| Crystal | Symmetry | System | Method | Remark | Result |
|---|---|---|---|---|---|
| GaIrRuMg | F-43m, No. 216 | - | HSE06 | - | bulk modulus K 195 GPa |
| CaBi2SnO6 | R3 | holes | r²SCAN with spin–orbit coupling | The holes are so heavy that they may hop rather than move in bands, which the calculation assumes | maximum power factor divided by relaxation time at room temperature 8.7 ×10¹⁰ W/(m K² s); maximum power factor divided by relaxation time at 600 K 7.9 ×10¹⁰ W/(m K² s); maximum power factor divided by relaxation time at 900 K 8.9 ×10¹⁰ W/(m K² s) |
| Ta3Nb2CrC6 | P3m1 | - | PBEsol+DMFT | - | long-time d-shell moment in the paramagnet (maximum over sites) 1.345 Bohr magnetons; largest equal-time local magnetic moment of any d shell 2.243 Bohr magnetons; quasiparticle mass renormalisation 2.459 |
| Fe2Zr4N | Fd-3m, No. 227 | - | r²SCAN | - | bulk modulus K 135 GPa |
| GaLuCl6 | C2, No. 5 | on the lattice of InGaCl6 | HSE06+D3 | - | calculated lowest direct bandgap 5.206 eV; median ħω of optical transitions 10.59 eV |
| Fm-3m LiI(110) on C2/m SrBi2O4(100) | - | - | r²SCAN+rVV10 with HSE06 band edges | - | band offset VBM(LiI) − VBM(SrBi2O4) 0.908 eV; band offset CBM(LiI) − CBM(SrBi2O4) 2.34 eV |
| CuMgPdO4 | Imma | - | r²SCAN | - | ΔE_hull 41 meV/atom; cohesive energy 4.27 eV atom⁻¹; crystal density 5.55 g cm⁻³ |
| BiCoIrO6 | P42nm | - | r²SCAN+U | without LO-TO splitting | highest optical phonon frequency at Γ 700 cm-1 |